compound	symmetry	method	plasma frequency [eV]	rms Fermi velocity [×10⁵ m/s]	resistivity times mean free path [×10⁻¹⁶ Ω m²]	lowest plasma frequency [eV]	highest plasma frequency [eV]	resistivity times mean free path along best axis [×10⁻¹⁶ Ω m²]
SrPtAs2	P2/m	r2SCAN meta-GGA	2.40	7.09	63.1	1.65	2.83	46.9
SrPdIn	Pnma	r2SCAN meta-GGA	3.81	5.44	19.7	2.97	4.83	12.2